DFT results

## monoclinic La2O6S (space group C2/c)
r2SCANh results
volume of the unit cell (Z = 4): 493.2 Å³